First-principles data

- Sc3GaN4 (#221): r2SCAN+rVV10 volume of the conventional unit cell 87.36 Å³, number of formula units Z 1, volume per atom 10.92 Å³
- Ba2LaRuO6 (#12): DFT (PBE) volume of the conventional unit cell 318.4 Å³, number of atoms in the cell 20
- Sr2NbHfO6 (#123): DFT (PBE) volume of the conventional unit cell (10 atoms) 137.9 Å³
- Sc3MnSi6 (#63): DFT (PBE) volume of the conventional unit cell 648.8 Å³, number of atoms in the cell 40
- PdCd2Au (Fmmm): DFT (PBEsol) volume of the conventional unit cell (Z = 4) 276.4 Å³, volume per atom 17.27 Å³
- SrCeInBr6 (#163): r2SCAN+U volume of the conventional unit cell (18 atoms) 717.8 Å³
- Li3PO4 (#186): r2SCAN+rVV10 volume of the conventional unit cell (16 atoms) 151.5 Å³
- MgAl2SnO6 (#33): r2SCAN meta-GGA volume of the conventional unit cell (Z = 4) 418.8 Å³, volume per atom 10.47 Å³
- PdCuAl2 (Fm-3m): r2SCAN meta-GGA volume of the conventional unit cell 217.5 Å³, number of atoms in the cell 16, volume per atom 13.59 Å³
- Ba2FeNbO6 (#225): MACE-MPA-0 (machine-learned potential) volume of the conventional unit cell (40 atoms) 555.7 Å³
- ordered In0.6Al0.4P (#12): PET-MAD-S 1.6 (machine-learned potential) volume of the conventional unit cell 375.6 Å³, number of atoms in the cell 20
- Fe5Rh3 (#229): r2SCAN meta-GGA volume of the conventional unit cell (Z = 2) 208.8 Å³
- sinoite (Si2ON2): r2SCAN0 volume of the conventional unit cell (Z = 4) 234.4 Å³
- B1 CaTe: HSE06 hybrid DFT volume of the conventional unit cell (Z = 4) 259.9 Å³
- Ga2Te2S (#9): PET-OMAD-S (machine-learned potential) volume of the conventional unit cell (20 atoms) 567.0 Å³
- CuO4I (#121): PBE+D3(BJ) volume of the conventional unit cell 169.8 Å³, number of formula units Z 2